First-principles data

1. tetragonal AuPd3La2Ge4 [P-4m2, tetragonal]: DFT-r2SCAN plasma frequency ω_p 4.74 eV, √⟨v_F²⟩ 6.30 ×10⁵ m/s, ρ_0λ product 14.2 ×10⁻¹⁶ Ω m², lowest Drude plasma frequency 3.74 eV, ħω_p (max) 5.17 eV, product of bulk resistivity and mean free path (ρ_0λ) along the optimal axis 12.1 ×10⁻¹⁶ Ω m²
2. tetragonal PdRh6Mn [P4/mmm, tetragonal]: DFT-r2SCAN plasma frequency ω_p 5.07 eV, √⟨v_F²⟩ 3.02 ×10⁵ m/s, ρ_0λ product 6.60 ×10⁻¹⁶ Ω m², lowest Drude plasma frequency 4.67 eV, ħω_p (max) 5.26 eV, product of bulk resistivity and mean free path (ρ_0λ) along the optimal axis 6.37 ×10⁻¹⁶ Ω m²
3. orthorhombic Ga2FeLa [Cmmm, orthorhombic]: DFT-r2SCAN plasma frequency ω_p 1.20 eV, √⟨v_F²⟩ 1.91 ×10⁵ m/s, ρ_0λ product 74.1 ×10⁻¹⁶ Ω m², lowest Drude plasma frequency 0.91 eV, ħω_p (max) 1.47 eV, product of bulk resistivity and mean free path (ρ_0λ) along the optimal axis 56.6 ×10⁻¹⁶ Ω m²
4. orthorhombic Ga3ZnY2 [Fmmm, orthorhombic]: DFT-r2SCAN plasma frequency ω_p 4.13 eV, √⟨v_F²⟩ 5.21 ×10⁵ m/s, ρ_0λ product 15.9 ×10⁻¹⁶ Ω m², lowest Drude plasma frequency 3.82 eV, ħω_p (max) 4.39 eV, product of bulk resistivity and mean free path (ρ_0λ) along the optimal axis 13.5 ×10⁻¹⁶ Ω m²